First-principles data

InBi₃ (space group C222) by r²SCAN+rVV10 -> real relative permittivity (n² − k²) at 633 nm -28, imaginary part of the relative permittivity at 633 nm 16
YAg2Sb2 (space group Cmcm) by r2SCAN meta-GGA -> real relative permittivity (n² − k²) at 633 nm 0.52, imaginary part of the relative permittivity at 633 nm 14
Y3ZnAl3Si2 (space group P-62m) by r2SCAN meta-GGA -> real relative permittivity (n² − k²) at 633 nm 6.6, imaginary part of the relative permittivity at 633 nm 29